PET-OMAD-S (machine-learned potential) predicts that trigonal ordered HgSe0.5Te0.5 (P3m1) (+1.5% [1-100] uniaxial strain) has a volume of 31.8 Å³ per atom.
DFT-PBEsol predicts that PtCuPS2 (Cmc21) has a volume of 16.2 Å³ per atom.
r2SCAN+rVV10 gives cubic Sr3LaBi3 (P213) a volume of 36.1 Å³ per atom.
r2SCAN+rVV10 predicts that Sr3InO (Pm-3m) has a volume of 27.8 Å³ per atom.
DFT-PBEsol gives tetragonal ordered Sn0.625Si0.375 (P-4m2) a volume of 28.5 Å³ per atom.
DFT-r2SCAN gives triclinic KBaZnFeO4 (P-1) a volume of 15.8 Å³ per atom.
DFT-r2SCAN gives orthorhombic NbRu6Ga5 (Cmmm) a volume of 13.8 Å³ per atom.
r2SCAN+rVV10 gives MnIn31As31S (R3m) a volume of 27.9 Å³ per atom.